hybrid DFT (HSE06) gives Ru2O3F3 (space group R-3) a calculated bandgap of 1.11 eV.

hybrid DFT (HSE06) predicts that NaRhTeO6 (space group P-31c) has a calculated bandgap of 1.20 eV.

DFT (PBEsol) gives PbTiAs₂O₈ (space group C2/m, #12) (+1.5% isotropic strain within the (010) plane) a calculated bandgap of 2.29 eV.

hybrid DFT (HSE06) predicts that K₃ThCl₇ (space group Cm, #8) has a calculated bandgap of 6.00 eV.